BeNi2Sc2 [C2/c] by r²SCAN -> per-atom electron population of the occupied Sc(3d) states 1.8, mean energy of the filled scandium 3d states measured from the Fermi level -2.09 eV, per-atom electron population of the occupied Ni(3d) states 8.8, mean energy of the filled nickel 3d states measured from the Fermi level -2.31 eV
Ni2CaP2 [I4/mmm] by r²SCAN -> reflectance dip wavelength 540 nm, reflectance R(λ_dip) 38 %
ordered K0.5Na0.5MgP [P4mm] by HSE -> calculated bandgap 2.2 eV
double perovskite OsScCa2O6 by r²SCAN -> electric field gradient V_zz at Ca -2.25 ×10²¹ V/m², asymmetry parameter η of the Ca EFG tensor 0.05, size of the Ca NMR quadrupolar coupling C_Q 2.22 MHz, highest pure quadrupole resonance frequency of calcium 0.475 MHz, electric field gradient V_zz at Sc -0.71 ×10²¹ V/m², asymmetry parameter η of the Sc EFG tensor 0.34